According to r2SCAN+rVV10, rhombohedral Cs4CdBi2 (R-3m, no. 166) has an elastic stiffness C11 of 16.5 GPa, an elastic stiffness C12 of 7.5 GPa, an elastic stiffness C13 of 5.7 GPa, an elastic stiffness C33 of 24.4 GPa, an elastic stiffness C44 of 2.1 GPa and an elastic stiffness C14 of 0.0 GPa.